When moganite (O$_2$Si) [C2/c, monoclinic] (+0.8% biaxial strain in the (010) plane) is calculated with HSE06+BSE, the binding energy of the lowest Q = 0 exciton is 1.129 eV and the refractive index at λ = 589 nm from the Bethe–Salpeter equation is 1.596. When unstrained O2Si (amorphous, fused quartz) is measured, the refractive index is 1.46 (visible). When unstrained O2Si (α-quartz, P3121) is measured, the exciton binding energy is 0.6 eV (single crystal, approximate, absorption edge minus first exciton peak). When CaTiP2O8 [C2/m] (+3.6% biaxial strain in the (100) plane) is calculated with HSE06+BSE, the binding energy of the lowest Q = 0 exciton is 1.270 eV, the first bright exciton energy E$_X$ is 2.949 eV, the optical reflectivity at a wavelength of 589 nm is 9.849 % and the refractive index at 589 nm is 1.915.